Calculated properties

Formula  Symmetry  Functional  Result
3R-InSe  -  PET-OMAD-S+D3(BJ) (machine-learned potential)  volume 27 Å³ per atom
VNiZn2  P4/mmm  r2SCAN  unscreened Drude plasma frequency ħω_p 3.10 eV; minimum unscreened ħω_p over polarizations 2.60 eV; lowest-energy plasmon 15.55 eV; total solar absorptance of an opaque surface 44 %; luminous transmittance of a 10 nm thick film 18 %; hyperbolic bandwidth 0.00 eV
TaNb2C3  C2/m  HSE06  density of states within about 0.4 eV of the Fermi energy 0.272 states/eV per atom
K3NpPu3S8  R-3m  r2SCAN+rVV10  ΔHf -1.9 eV per atom